Calculations on DyTaB4 in P6/mmm with phonons alone in r2SCAN, at 300 K yield an electron mean free path λ at 300 K (r2SCAN) of 25.7 nm.